Simulation summary

We ran HSE06+D3 on PdPtBr<sub>4</sub> (P-1) and found that its conventional cell volume (6 atoms) is 148.3 Å³. We ran DFT (r2SCAN) on ScCu<sub>4</sub>Zn (F-43m) and found that its conventional cell volume (Z = 4) is 324.0 Å³. We ran DFT (r2SCAN) on GaVO<sub>4</sub> (C2/m) and found that its conventional cell volume is 545.3 Å³ and its number of formula units Z is 8. We ran DFT (PBEsol) on Co<sub>3</sub>NiBeB<sub>3</sub> (Pm) and found that its conventional cell volume (Z = 1) is 62.16 Å³. We ran MACE-MPA-0 (machine-learned potential) on Ti<sub>3</sub>MoGe<sub>2</sub> (P2/m) and found that its conventional cell volume (6 atoms) is 92.68 Å³. We ran r2SCAN+rVV10 on K2SrCeTe4 (P2/m) and found that its conventional cell volume is 302.0 Å³ and its number of formula units Z is 1. We ran hybrid DFT (HSE06) on wurtz-stannite Ag<sub>2</sub>MnSnS<sub>4</sub> and found that its conventional cell volume (Z = 2) is 384.3 Å³. We ran DFT (PBEsol) on W<sub>2</sub>ZnSi<sub>3</sub> (P4mm) and found that its conventional cell volume (6 atoms) is 82.41 Å³. When Cu<sub>2</sub>HfTe<sub>3</sub> (P2<sub>1</sub>/m) is calculated with HSE06+D3(BJ), the conventional cell volume is 283.1 Å³ and the number of formula units Z is 2. We ran DFT-LDA on Y<sub>3</sub>In<sub>3</sub>Ga<sub>2</sub>N<sub>8</sub> (Cm) and found that its conventional cell volume is 392.1 Å³ and its number of formula units Z is 2. We ran hybrid DFT (HSE06) on Y8C3N (R-3m) and found that its conventional cell volume (hexagonal axes) is 806.2 Å³, its number of atoms in the cell is 36 and its volume per atom is 22.39 Å³. We ran PET-OMAD-S (machine-learned potential) on InAl<sub>3</sub>P<sub>2</sub>As<sub>2</sub> (P-4m2) and found that its conventional cell volume is 182.4 Å³ and its number of formula units Z is 1. We ran DFT (PBEsol) on B₂LaNi₈Sr (P6/mmm) and found that its conventional cell volume (Z = 1) is 150.6 Å³ and its volume per atom is 12.55 Å³. We ran PET-OMat-S+D3(BJ) (machine-learned potential) on Hg4PbSe4Te (Imm2) and found that its conventional cell volume is 651.7 Å³ and its number of formula units Z is 2. When Ni<sub>3</sub>In<sub>2</sub>Sb<sub>2</sub> (C2/m) is calculated with PET-OMat-S (machine-learned potential), the conventional cell volume (14 atoms) is 257.7 Å³. We ran BLYP on CaMgO<sub>2</sub> (Pmmn) and found that its conventional cell volume is 96.88 Å³ and its number of atoms in the cell is 8. We ran HSE06+D3(BJ) on Nb<sub>2</sub>TiSnS<sub>8</sub> (P-1) and found that its conventional cell volume (Z = 1) is 232.2 Å³. When AuRhS2 (R-3m) is calculated with SevenNet-l3i5 (machine-learned potential), the conventional cell volume (hexagonal axes, 12 atoms) is 235.7 Å³ and the volume per atom is 19.64 Å³. When WMo (P2<sub>1</sub>/m) is calculated with DFT (r2SCAN), the conventional cell volume is 63.12 Å³ and the number of formula units Z is 2. When Ga2Te5 (P-1) is calculated with r2SCAN+D3(BJ), the conventional cell volume is 224.4 Å³ and the number of atoms in the cell is 7. When Pd3In (Pm-3m) is calculated with mBEEF, the conventional cell volume (Z = 1) is 63.27 Å³. When LaBiNi<sub>2</sub>O<sub>6</sub> (P2<sub>1</sub>/m) is calculated with r2SCAN+U, the conventional cell volume (20 atoms) is 234.6 Å³. We ran SevenNet-l3i5+D3(BJ) (machine-learned potential) on BaScCuTe3 (P21/m) and found that its conventional cell volume is 354.4 Å³ and its number of atoms in the cell is 12. When CsCl-type CaHg is calculated with PET-OMAD-S (machine-learned potential), the conventional cell volume is 51.41 Å³, the number of formula units Z is 1 and the volume per atom is 25.71 Å³.